At the vdW-DF2 level, trigonal CuInS2 (P3m1, no. 156) shows a relative total energy (I-42d phase taken as zero) of 67.58 meV per atom.